Computed values

AmAg3S3 (R-3, No. 148) / r2SCAN / magnetic moment 6.00 μB per formula unit
Co2K2O5 (Cmce, No. 64) / r2SCAN+U+rVV10 / total spin moment 0.00 μB per formula unit
W2NbGeSi5 (I4mm, No. 107) / r2SCAN / total spin moment per formula unit 0.00 μB
Si3BP5 (P63/mmc) / r2SCAN+rVV10 / total magnetic moment per formula unit 0.00 μB